Computed values

Formula; Space group; Theory; Volume [Å³/atom]
Pt₇Ni₂; P3̄1m; HSE06; 15
SrCaF₄; R3̄m; PBEsol; 15
Ba₃Mg₄In₄; Immm; r²SCAN; 32
K4Pd(PO4)2; C2/m; HSE06; 17
K₄Mn₁₅Se₂₁; C2/m; r²SCAN; 23
Ag₅Ga₂Sn; Immm; r²SCAN; 18
CsWAsO₆; Ima2; r²SCAN; 14
K₂SnCl₄I₂; I4/mmm; MACE-MPA-0 (machine-learned potential); 35